## CdInEuSb₂ (space group P3m1)
MACE-MPA-0 (machine-learned potential) results
unit cell volume (5 atoms): 158.7 Å³

## In₅AgPo₈ (space group P4̄)
r2SCAN+rVV10 results
unit cell volume (Z = 1): 523.6 Å³
volume per atom: 37.40 Å³